Computed values

We ran r²SCAN+U on CaFe4(PO4)4 [P-1] and found that its distance to the convex hull is 71 meV atom⁻¹ and its density ρ is 3.15 g cm⁻³.

When orthorhombic Cu2TlBr3 [Cmcm] is calculated with r²SCAN+rVV10, the distance to the convex hull is 28 meV atom⁻¹, the energy of cohesion is 3.04 eV/atom, the density ρ is 6.08 g cm⁻³ and the E_form (SOC) is -0.499 eV/atom.